Calculated properties

DFT-r2SCAN run on Co₃Sb₄Sc₄ in Pm finished: energy above the hull (EAH) = 98 meV/atom, cohesive energy (E_coh) = 4.40 eV atom⁻¹, N(EF) = 0.31 per eV per atom, band value of the electronic specific heat coefficient = 8.0 mJ/(mol K²), ρ_calc = 6.50 g/cm^3, formation energy E_f calculated with spin–orbit coupling (SOC) = -0.716 eV atom⁻¹
DFT-r2SCAN run on CoLa₄Ni in P2₁/m finished: energy above the hull (EAH) = 59 meV/atom, cohesive energy (E_coh) = 4.26 eV atom⁻¹, N(EF) = 0.83 per eV per atom, band value of the electronic specific heat coefficient = 11.70 mJ/(mol K²), ρ_calc = 6.39 g/cm^3
r²SCAN+U+rVV10 run on AuCl₆Cu₂ in C2/c finished: energy above the hull (EAH) = 68 meV/atom, N(EF) = 0.61 per eV per atom, band value of the electronic specific heat coefficient = 12.87 mJ/(mol K²), ρ_calc = 4.35 g/cm^3, formation energy E_f calculated with spin–orbit coupling (SOC) = -0.556 eV atom⁻¹
DFT-r2SCAN run on La3MnAl3Ge2 in P-62m finished: energy above the hull (EAH) = 35 meV/atom, cohesive energy (E_coh) = 4.39 eV atom⁻¹, N(EF) = 0.43 per eV per atom, band value of the electronic specific heat coefficient = 9.18 mJ/(mol K²), ρ_calc = 5.65 g/cm^3
r²SCAN+rVV10 run on PtTe5 in C2/m finished: energy above the hull (EAH) = 66 meV/atom, cohesive energy (E_coh) = 3.25 eV atom⁻¹, N(EF) = 0.31 per eV per atom, band value of the electronic specific heat coefficient = 4.44 mJ/(mol K²), ρ_calc = 8.01 g/cm^3, formation energy E_f calculated with spin–orbit coupling (SOC) = -0.130 eV atom⁻¹
DFT-r2SCAN run on CoLa₆Ru in R-3 finished: energy above the hull (EAH) = 79 meV/atom, cohesive energy (E_coh) = 4.42 eV atom⁻¹, N(EF) = 0.89 per eV per atom, band value of the electronic specific heat coefficient = 16.72 mJ/(mol K²), ρ_calc = 6.12 g/cm^3
DFT-r2SCAN run on Ni₂Sn₅ in C2/c finished: energy above the hull (EAH) = 138 meV/atom, cohesive energy (E_coh) = 3.64 eV atom⁻¹, N(EF) = 0.39 per eV per atom, band value of the electronic specific heat coefficient = 6.51 mJ/(mol K²), ρ_calc = 8.16 g/cm^3, formation energy E_f calculated with spin–orbit coupling (SOC) = 0.022 eV atom⁻¹
DFT-r2SCAN run on Si₆Y₄Zn₅ in Cmc2₁ finished: energy above the hull (EAH) = 41 meV/atom, cohesive energy (E_coh) = 4.01 eV atom⁻¹, N(EF) = 0.09 per eV per atom, band value of the electronic specific heat coefficient = 3.0 mJ/(mol K²), ρ_calc = 4.92 g/cm^3